crystal, symmetry, system, functional, Cu solution enthalpy [eV], Cu dissolution enthalpy under solute-saturated conditions [eV], misfit volume of Cu [Å3], enthalpy of solution at saturation relative to that from the pure element [eV]
V₅B₆, "I4₁/amd, #141", dilute solid solution of copper, DFT-r2SCAN, 1.96, 1.96, 0.1, 0.00